- perovskite lanthanum rhodate (LaRhO3): r2SCAN heat capacity Cv at 50 K 17.0 J/(mol K), heat capacity Cv at 100 K 44.5 J/(mol K), heat capacity Cv at 200 K 81.5 J/(mol K), heat capacity Cv at 298 K 100.0 J/(mol K), heat capacity Cv at 600 K 117.5 J/(mol K), heat capacity Cv at 1000 K 122.0 J/(mol K)
- Mg5PdPb in P4/mmm: r2SCAN formation energy relative to the convex hull 8 meV per atom, atomisation energy per atom 2.52 eV/atom, electronic DOS g(EF) 0.25 per eV per atom, γ_band 4.13 mJ/(mol K²), density 4.77 g/cm^3, spin-orbit-corrected formation energy per atom -0.307 eV/atom